r²SCAN+U+rVV10 gives NaMn₅Br₁₂ (No. 12) a unit cell volume (Z = 2) of 974.9 Å³.
PBE gives LuScAl₂O₆ (No. 155) a cell volume (hexagonal axes) of 296.4 Å³ and a number of formula units Z of 3.
PBE predicts that 57R-SiC has a unit cell volume (hexagonal axes, Z = 57) of 1197 Å³.
r²SCAN gives LiPt2O4 (C2/c) a unit cell volume (Z = 4) of 344.1 Å³ and a volume per atom of 12.29 Å³.
MS-PBEl predicts that Fe₂MnNi (No. 225) has a volume of the unit cell of 182.7 Å³ and a number of atoms in the cell of 16.
LDA predicts that InAl5N6 (P31m) has a cell volume of 131.2 Å³ and a number of formula units Z of 1.
LDA predicts that RbLiBr2 (P4/nmm) has a unit-cell volume of 223.1 Å³ and a number of formula units Z of 2.
r²SCAN predicts that SrCdCu4O6 (Pmm2) has a cell volume V (Z = 1) of 150.4 Å³.
vdW-DF3-opt1 gives Hf₃Ti₃In₂ (No. 21) a cell volume of 310.8 Å³ and a number of formula units Z of 2.
r²SCAN predicts that RuZn₆ (No. 225) has a conventional cell volume of 416.7 Å³, a number of atoms in the cell of 28 and a volume per atom of 14.88 Å³.
Stillinger-Weber (force field) predicts that Cd2HgZnTe4 (Pm) has a unit cell volume of 259.5 Å³, a number of atoms in the cell of 8 and a volume per atom of 32.43 Å³.
PBEsol gives Ta₂MnIn (No. 123) a cell volume V of 66.46 Å³, a number of atoms in the cell of 4 and a volume per atom of 16.61 Å³.
r²SCAN+D3(BJ) predicts that MgTe (No. 166) has a cell volume (hexagonal axes) of 393.6 Å³ and a number of formula units Z of 6.
PET-OMAD-S (machine-learned potential) gives CsKRb₂Li₄Te₄ (No. 107) a volume of the unit cell of 756.7 Å³ and a number of atoms in the cell of 24.
LDA gives defect chalcopyrite HgAl₂Se₄ a cell volume (14 atoms) of 342.3 Å³.
PET-OMAD-S (machine-learned potential) predicts that Pt₁₀ZnHgAl₄ (No. 71) has a cell volume of 471.2 Å³ and a number of atoms in the cell of 32.